Simulation summary

Ca₃NiP₂ (Pnma, No. 62) by r2SCAN meta-GGA => cell volume 513.8 Å³, number of formula units Z 4
CaGaSi (P-6m2, No. 187) by r2SCAN meta-GGA => cell volume 64.20 Å³, number of atoms in the cell 3
GaAlAs₂ (P3m1, No. 156) by DFT (PBE) => cell volume 283.6 Å³, number of formula units Z 3
NaAu₃Sn₂ (C2/c, No. 15) by r2SCAN meta-GGA => cell volume (24 atoms) 644.4 Å³
SiGe (Cm, No. 8) by Tersoff (force field) => cell volume (20 atoms) 425.6 Å³
MgAl₂ (Fmmm, No. 69) by EAM (force field) => cell volume 216.9 Å³, number of atoms in the cell 12
Li₂Cr₂Si₄O₁₁ (P-1, No. 2) by r2SCAN+U => cell volume (38 atoms) 426.4 Å³
InAl3O6 (Cm) by DFT (PBEsol) => cell volume 211.8 Å³, number of formula units Z 2